Computed values

PET-OMat, anharmonic (SCPH), at 300 K, on a structure that the potential relaxed and DFT didn't run on TiCuAu3 (space group #8), temperature: 300 finished: mean atomic volume at 300 K by SCPH with a machine-learned force field (MLFF) = 16.41 A^3/atom, vibrational entropy at 300 K from SCPH with a machine-learning potential = 203.0 J/(mol K)
PET-OMAD-S (machine-learned potential) run on NaCl-type ScS finished: mean linear expansion coefficient α at 300 K = 10.50 ×10⁻⁶ K⁻¹, macroscopic Grüneisen parameter at 300 K = 1.529, Cp at 300 K = 45.00 J/(mol K), S(298.15 K) = 49.54 J/(mol K)
PBEsol+DMFT run on Nb5Mn (space group #65) finished: Sommerfeld coefficient = 15.702 mJ/(mol K²)
r²SCAN+U run on LiU3O8 (space group #38) finished: heat capacity Cv at 50 K = 42 J/(mol K), heat capacity Cv at 100 K = 113 J/(mol K), heat capacity Cv at 200 K = 205 J/(mol K), heat capacity Cv at 298 K = 245 J/(mol K), heat capacity Cv at 600 K = 283 J/(mol K), heat capacity Cv at 1000 K = 293 J/(mol K)
PBEsol run on CuInSe2 (space group #115) finished: min. optical phonon freq. at Γ (imag. as negative) = 49.93 cm-1, mean linear expansion coefficient α at 300 K = 6.940 ×10⁻⁶ K⁻¹, macroscopic Grüneisen parameter at 300 K = 0.802, Cp at 300 K = 96.00 J/(mol K), S(298.15 K) = 158.40 J/(mol K); vs expt.: CuInSe2 (I-42d): standard entropy = 163 J/(mol K) (298 K, EMF); CuInSe2 (chalcopyrite, I-42d): linear thermal expansion coefficient = 6.6 10⁻⁶/K (300 K)
PET-MAD, harmonic, at constant volume, on a structure that the potential relaxed and DFT didn't run on Rh3SbTe5 (space group #6) finished: MLIP harmonic CV(298 K) = 215.1 J/(mol K)
r²SCAN+U run on Bi2CoSbO8 (space group #65) finished: energy above the ground-state hull = 90 meV per atom, N(EF) = 0.13 per eV per atom, γ_band = 3.6 mJ/(mol K²), density = 7.82 g/cm3, E_form (SOC) = -1.186 eV per atom
PET-MAD, harmonic, on a structure that the potential relaxed and DFT didn't run on GaAlBN3 (space group P1) finished: MLIP ratio of the top to the bottom of the first phonon gap (1 if gapless) = 1.02, ZPE (MLIP) = 109.7 meV per atom, S_vib (298 K, MLIP) = 65.4 J/(mol K)